Computed values

the rubidium nickel palladium fluoride Rb2NiPdF6 (space group Pmma, orthorhombic) was studied in r2SCAN+U, where its magnetic moment per formula unit equals 0.00 μB.
Within optB86b-vdW, TeI (tellurium monoiodide) (space group Cm, monoclinic) is found to have a magnetic moment per formula unit of 0.00 μB.
Within PBE+D3, MgCu2-type V2Zr is found to have a magnetic moment per formula unit of 0.00 μB.
Within hybrid DFT (HSE06), Bi2Ta3V3S12 (space group Amm2) (remark: the magnetic order is undecided) is found to have a magnetic moment per formula unit of 0.00 μB.
InGeO (space group P42/mcm, tetragonal) was studied in DFT (r2SCAN), where its magnetic moment per formula unit equals 0.00 μB.
Mg3SbP (space group P4/nmm, tetragonal) was studied in r2SCAN+rVV10, where its magnetic moment per formula unit equals 0.00 μB.
Zr4CuZn intermetallic (space group P4/mcc, tetragonal) was studied in DFT (r2SCAN), where its magnetic moment per formula unit equals 0.00 μB.
Within r2SCANh, NbTaZr22O24N16 (space group Pm, monoclinic) is found to have a magnetic moment per formula unit of 0.00 μB.
the lithium lutetium selenide LiLuSe2 (space group P4/mmm, tetragonal) was studied in hybrid DFT (HSE06), where its magnetic moment per formula unit equals 0.00 μB.
MgMnPd2 intermetallic (space group R-3m, rhombohedral) was studied in AM05, where its magnetic moment per formula unit equals 0.00 μB.
K2Na2O(O2) (space group Immm) was studied in r2SCAN+rVV10, where its magnetic moment per formula unit equals 0.00 μB.
Ir2PtMn intermetallic (space group Pmmm, orthorhombic) was studied in DFT (PBEsol), where its magnetic moment per formula unit equals 0.00 μB.